Within DFT (r2SCAN), CsBaSbF₆ (P3) is found to have an energy above the convex hull of 46 meV atom⁻¹, an energy of cohesion of 4.36 eV/atom, a D_calc of 5.16 g/cm^3 and an energy of formation including the spin-orbit interaction of -3.180 eV/atom.
Nb2VMo (Fm-3m) was studied in DFT (PBEsol), where its electronic DOS in a window of about ±0.2 eV centered on the Fermi energy equals 1.227 states/eV per atom and its ⟨v_F⟩ equals 5.025 10⁵ m/s.
Within r2SCAN+rVV10 shifted to the HSE06 gap, Cs2RbInP2 (Ibam) is found to have a real part of the refractive index for E ∥ a at 589 nm of 3.00, a b-axis refractive index at 589 nm of 2.88 and a RI at 589 nm (along c) of 3.12.
Rb₂H₇P₃O₉ (P1̄) was studied in DFT (r2SCAN), where its effective mass of holes at 3° to the a-axis equals 9.4 m₀.
Within r2SCAN with HSE06 band edges, the point defect Cl_O in gamma-BiB₃O₆ (4e Wyckoff site, (x, y, z) = (0.23, 0.58, 0.94)) (remark: further charges may be stable) is found to have a zero-phonon line for hole capture in charge state 0 of 3.88 eV, a relaxation energy for hole capture in charge state 0 of 1.19 eV, a mean phonon energy of the q → q + 1 hole-capture transition with q = 0 of 57 meV, a lower bound on the HR factor for hole capture at charge 0 of 20.8, a classical hole capture barrier from the configuration coordinate diagram (initial charge 0) of 1.51 eV and an E_em (radiative h⁺ capture, initial charge 0) of 2.69 eV.
TlMnF₄·H₂O (C2/c) was studied in r2SCAN+U, where its formation energy per atom equals -2.1 eV/atom.
Within r2SCAN+DMFT at 600 K with a fixed double counting, paramagnetic, Y₁₃Co₂ (C2/m) (double counting: fixed, bands: r2scan, kelvin: 600) is found to have a DMFT gap in the paramagnetic phase of 0.0 eV, a correlation-induced mass enhancement calculated with DMFT of 1.04, a Sommerfeld coefficient γ per formula unit from DMFT of 53.2 mJ/(mol K²), a DMFT long-time local moment along one axis in the paramagnetic state, maximum over sites of 0.20 μB and a largest instantaneous local magnetic moment along one axis from DMFT of 1.41 μB.
Mg₁₆PtAl₁₂ (Cm) was studied in DFT (r2SCAN), where its elastic tensor component C46 equals -1.8 GPa.
NiRhCu₆ (Amm2) was studied in DFT (r2SCAN), where its formation energy per atom equals 0.0 eV/atom.
Within hybrid DFT (HSE06), ZnSe (R3m) is found to have a computed E_g of 2.5 eV. When ZnSe (cubic, F-43m) is measured, the band gap is 2.67 eV (300 K).
Within r2SCAN, harmonic, Ti3O3N2 (Cmcm) is found to have a lowest Γ-point optical phonon frequency (r2SCAN, negative if imaginary) of 128 cm-1, a r2SCAN wavenumber of the highest optical mode at Γ excluding the non-analytical term of 742 cm-1, a wavenumber of the lowest-lying phonon that doubles the primitive unit cell at the r2SCAN level (negative for an unstable mode) of 76 cm-1, a r2SCAN imaginary soft-mode frequency (most negative value, 0 if none) of 0 cm-1, a highest phonon frequency calculated with r2SCAN of 839 cm-1 and a mode-averaged phonon frequency ω_avg from the r2SCAN meta-GGA of 408 cm-1.
The (011̄5) surface of delafossite CuFeO₂ (R3̄m) (terminated by a half-occupied layer of Cu, with O beneath, from the bulk band edges) was studied in r2SCAN+U, where its surface ionization potential equals 5.0 eV.
Within DFT (r2SCAN), Sc5Au6Al (Immm) is found to have an unscreened intraband plasma energy of 3.66 eV, a minimum unscreened plasma energy over polarizations of 3.10 eV, a position of the lowest plasmon resonance of 12.14 eV, a −ε_1/ε_2 at 633 nm of 0.25, a solar absorptance of an opaque sample of 41 % and a VLT (10 nm film) of 42 %.
Within r2SCAN with HSE06 band edges, Mg on Na's site in Rb2NaHoF6 (I4/m) (in the growth that favours it most) (remark: further charges may be stable) is found to have a defect formation energy at the valence band maximum (q = +1) of -7.09 eV, a defect formation energy at the valence band maximum (q = 0) of 1.01 eV and a defect formation energy at the valence band maximum (q = -1) of 10.83 eV.
Within DFT (r2SCAN), SrMgZn₂Ga (Imm2) is found to have a ħω_p of 5.45 eV, a root-mean-square Fermi velocity of 6.90 ×10⁵ m/s, a λ × ρ_0 of 12.2 ×10⁻¹⁶ Ω m², a minimum unscreened plasma frequency of 5.02 eV, a largest principal plasma frequency of 6.03 eV and a ρ × λ (best axis) of 11.7 ×10⁻¹⁶ Ω m².
The (010) surface of Ti2ZnGa3 (Cmmm) was studied in DFT (r2SCAN), where its surface energy equals 1.5 J/m^2.
Within r2SCAN+rVV10, YBrF2 (R-3m) is found to have an ab-plane effective electron mass of 1.6 m₀ and an electron mass parallel to the c-axis of 6.5 m₀.
Within r2SCAN+rVV10, GaTi4Te8 (F-43m) is found to have a 4s-projected local density of states at the Fermi level per eV per gallium atom of 0.002, a 4p-projected local density of states at the Fermi level per eV per gallium atom of 0.004, a 3d-projected local density of states at the Fermi level per eV per titanium atom of 0.38, a 5s-projected local density of states at the Fermi level per eV per tellurium atom of 0.001 and a 5p-projected local density of states at the Fermi level per eV per tellurium atom of 0.026.
YScO2 (R-3m) was studied in vdW-DF-cx, where its computed energy separation between the highest filled and lowest empty states equals 0.000 eV.
the Cr₃C(010)/AcCl₃(101̄0) interface was studied in r2SCAN+rVV10 with HSE06 band edges (remark: this method failed a lab check: a barrier's change between two metals on one substrate), where its n-SBH equals 1.61 eV and its p-SBH equals 4.66 eV.
Within r2SCAN+rVV10 with HSE06 band edges, the point defect Zr_Sc in ScInSe₂ (R3m) (growth conditions most conducive to defect formation) is found to have a defect formation energy at the valence band maximum (q = +1) of 0.07 eV and a defect formation energy at the valence band maximum (q = 0) of 0.46 eV.
Within DFT (r2SCAN), TlVO₃ (Pbcm) is found to have an incompressibility K of 34.3 GPa.
Within r2SCAN+U, Mg30ZnCoO32 (P4/mmm) is found to have a Co local moment of 2.60 μB.
The (0 1 0) surface of Ca₅Ge₃O₁₁ (P1̄) (terminated by 2 O (out of GeO₂), with Ca, Ge (out of GeO₂) and O beneath, from the bulk band edges) was studied in hybrid DFT (HSE06), where its surface ionization potential equals 6.7 eV.
Within r2SCAN+rVV10, OsSb₂(110) grown on hexagonal MoTe₂(0001) is found to have an interface separation energy of 0.415 J/m^2, a smallest cross-interface atomic separation of 3.50 Å and a dipole-induced potential shift at the interface of -0.0937 eV.
Within DFT (r2SCAN), Pd2Au2In3 (Cmmm) is found to have a color coordinate L* of 85, a CIELAB a* of 1, a CIE b* of 12 and a colour coordinate C* (CIELAB) of 12.
SiGe₃O₈ (C2) was studied in hybrid DFT (HSE06) (remark: doubtful: it includes the strain energy of another functional's geometry), where its ΔE_mix vs. P41212 SiO₂ and P41212 GeO₂ equals 5.518 meV atom⁻¹.
Within DFT (r2SCAN), La₃PtN (Pnma) is found to have an ε″ (interband, 3 eV) of 5.8 and an ε″ (interband, 5 eV) of 8.8.
Mg5Rh2 (P63/mmc) was studied in DFT (r2SCAN), where its unscreened intraband plasma energy equals 3.94 eV, its minimum unscreened plasma energy over polarizations equals 3.12 eV, its position of the lowest plasmon resonance equals 12.42 eV, its −ε_1/ε_2 at 633 nm equals 0.46, its solar absorptance of an opaque sample equals 34 % and its VLT (10 nm film) equals 29 %.
Within hybrid DFT (HSE06), Ti₄CuAl₃ (P3m1) is found to have a formation energy per atom of -0.1 eV/atom.
Within r2SCAN+rVV10, V₃Ir (Fm3̄m) is found to have an electronic DOS in a window of about ±0.2 eV centered on the Fermi energy of 0.624 states/eV per atom and a ⟨v_F⟩ of 2.750 10⁵ m/s.
Rb3Nb3O6(BO3)2 (P31m) was studied in DFT (r2SCAN), where its ab-plane hole mass equals 5.5 m₀ and its c-axis hole mass m_h,c equals 20 m₀.